Within r²SCAN, Pt3Ni4 (space group No. 139) is found to have an energy above hull of 59 meV/atom, a cohesive energy of 5.15 eV/atom, a states at Fermi level of 0.84 per eV per atom, an unenhanced Sommerfeld coefficient of 13.86 mJ/(mol K²), a density of 15.27 g/cm³ and a formation energy with spin-orbit coupling of -0.053 eV/atom.
Within r²SCAN, Ga2Ag2La (space group No. 139) is found to have an energy above hull of 33 meV/atom, a cohesive energy of 3.53 eV/atom, a states at Fermi level of 0.47 per eV per atom, an unenhanced Sommerfeld coefficient of 5.55 mJ/(mol K²) and a density of 7.79 g/cm³.